Simulation summary

When AlCo2Mn (No. 225) (+1.6% biaxial (001) strain at constant perpendicular cell length) is calculated with DFT-HSE06 (remark: doubtful; without LO-TO splitting), the highest-frequency Γ mode without LO–TO splitting is 277 1/cm.

We ran DFT-r2SCAN on half-Heusler SnPdZr (300 K) and found that its cubic force at classical thermal amplitudes (% of harmonic) is 14, its 4ph percentage of the scattering rate of heat-carrying modes is 5 and its percentage contribution of tunneling to thermal conductivity is 0.00.

When amorphous germanium-antimony-tellurium (17 at.% Ge, 39 at.% Sb and 44 at.% Te) is calculated with r2SCAN+rVV10 (remark: a learned potential made the glass), the density is 5.84 g/cm^3.

When NiPbNa2F8 (No. 65) is calculated with r2SCAN+U, the conduction-band effective mass is 1.20 m_0.